According to PBE0, monoclinic KCu4AsS4 (P2_1) (at the r2SCAN geometry) has a calculated minimum direct band gap of 2.98 eV.
According to G0W0@r2SCAN, AuSb (P63/mmc) has a G0W0 quasiparticle lifetime of electrons 2 eV above the Fermi level of 8.5 fs, a hot-electron inelastic mean free path at 2 eV calculated with G0W0 of 8.1 nm, a hot-electron inelastic mean free path at 5 eV calculated with G0W0 of 3.0 nm, a quasihole lifetime at 2 eV from one-shot GW of 9.6 fs and a hole IMFP at 2 eV (G0W0) of 7.5 nm.
At the HSE06 level, hexagonal Ti5Mo (P6/mmm) shows a calculated E_gap of 0.00 eV.
At the r2SCAN+rVV10 level, monoclinic In3TeBr7 (Cm) shows a volume per atom of 31.3 Å3/atom.
According to HSEsol, the tetragonal BaHAt (100) surface (P4/nmm) (11.8-Å-thick slab) has a calculated direct gap Eg,dir of 3.598 eV.
At the r2SCAN+rVV10 level, Pm-3m FeRh(100) on P4/mmm CoPt(001) shows a work per unit area to separate the interface into two free surfaces of 4.32 J/m², a closest atomic contact across the interface of 2.28 angstrom and a contact potential difference Φ(FeRh) − Φ(CoPt) of -0.875 eV.
At the r2SCAN+rVV10 level, monoclinic K3Np2VSe6 (C2/m) shows an energy above the convex hull of 24 meV/atom, a cohesion energy of 4.39 eV atom⁻¹, a mass density of 5.54 g/cc and a DFT+SOC formation energy of -1.558 eV atom⁻¹.
At the HSE06 level, rhombohedral CdAlBiTe (R3m) (remark: doubtful: it includes the strain energy of another functional's geometry) shows a formation energy of -0.31 eV atom⁻¹.
According to r2SCAN+U+rVV10, MnZrI6 (P-31c) has an absolute value of eQV_zz/h at the zirconium nucleus of 1.51 MHz, a frequency of the uppermost Zr NQR line of 0.452 MHz, a Vzz(I) of -20.1 ×10²¹ V/m², an I quadrupolar asymmetry parameter ηQ of 0.49, an absolute value of eQV_zz/h at the iodine nucleus of 334 MHz and a frequency of the uppermost I NQR line of 96.1 MHz.
At the r²SCAN level, monoclinic CuMnS2 (Cm) shows a largest atom-resolved magnetic moment of 3.84 μ_B, a saturation magnetisation μ_0M_s of 0.67 T, an absolute value of the spin polarization at EF of 100 % and a FM stabilisation energy against the most favourable competing order of 13 meV per magnetic atom.
According to PBEsol, trigonal In2GaAs2Sb (P3m1) (+1.6% strain along [0001], no Poisson relaxation) has a DOS within ~0.2 eV of EF of 0.076 states/eV per atom, a strain energy per atom of 2.336 meV/atom and a tension-positive uniaxial stress of 1.613 GPa.
At the r2SCAN+rVV10 level, a film of Au (111) on Mg2SiO4 (100) (remark: this method failed a lab check: a work of adhesion's change between two substrates) shows a reversible work per unit area to separate the interface into two free surfaces of 0.75 J/m², an interfacial work of adhesion (bounded above by 2γ of the metal) of 0.75 J/m² and a contact angle (CA) of 113 deg.
At the r²SCAN level, orthorhombic La5Cu6 (Cmmm) shows a formation energy of -0.15 eV atom⁻¹.
According to r²SCAN, the (21-30) face of hexagonal ZnO (zinc(II) oxide) (P6_3mc) (ZnO-terminated, with Zn2O2 beneath) has an out-of-plane displacement of outer zinc atoms (positive away from the slab centre) of -0.30 angstrom and an out-of-plane displacement of outer oxygen atoms (positive away from the slab centre) of 0.02 angstrom.
At the HSE06 level, monoclinic Al3BN2Sb2 (Cm) shows a formation energy of -0.24 eV atom⁻¹.
According to PBEsol, trigonal Ta4V5 (P-3m1) has a volume per atom of 15.1 Å3/atom.
According to r²SCAN, orthorhombic ZrP2 (zirconium diphosphide) (Pnma) has a ħω_p,a of 2.6 eV, a plasma frequency along the b axis of 2.5 eV and a c-axis plasma frequency of 1.6 eV.
At the HSE06 level, orthorhombic Co2Mn3O8 (Pmn2_1) shows a calculated minimum direct band gap of 2.43 eV.
At the r²SCAN level, Cu2NpO4 (C2/m) shows a DOS at the Fermi level (SOC included) of 0.33 per eV per atom.
At the r²SCAN level, tetragonal CoPt (I4_1/amd) shows a Vzz(Co) of 4.45 ×10²¹ V/m², a Co quadrupolar asymmetry parameter ηQ of 0.00, an absolute value of eQV_zz/h at the cobalt nucleus of 45.2 MHz and a frequency of the uppermost Co NQR line of 9.68 MHz.
According to r²SCAN, orthorhombic CrFeB (Pnma) has a n(Cr 3d) per atom summed over filled states of 5.1, an occupied Cr 3d band center relative to the Fermi level of -2.37 eV, a n(Fe 3d) per atom summed over filled states of 6.7, an occupied Fe 3d band center relative to the Fermi level of -2.96 eV, a n(B 2p) per atom summed over filled states of 2.7 and an occupied B 2p band center relative to the Fermi level of -4.23 eV.
According to r2SCANh+SOC, rhombohedral TiAs2S6 (R3) (biaxially strained by -1.5% in the (0001) plane) has a calculated E_gap of 2.04 eV.
At the MACE-MPA-0 (machine-learned potential) level, Vac(Cl) (q = 0) in trigonal TlCdCrCl6 (P312) (relative to the pure elements, supercell of 27 atoms) shows a defect formation enthalpy ΔHf of 2.09 eV.
According to r²SCAN, rhombohedral Nb2V3Ni (R-3m) has a volume per atom of 14.5 Å3/atom.